According to PBEsol, Rb₈Na₄Bi₃As (Imm2, #44) has an average bond length from As to its 3 closest atoms of 3.205 Å.